Calculated properties

Compound; Space group; Functional; Weighted surface energy γ̄ (Wulff shape) [J m⁻²]; Area fraction of the dominant facet family in the Wulff shape [%]; Wulff shape flatness; Elongation of the equilibrium morphology; Equilibrium morphology sphericity; Nanoparticle formation energy (size 5 nm) [eV per atom]
CdF4Nd4S5; P4/nmm; r2SCAN; 0.62; 49; 2.05; 1; 0.82; -2.871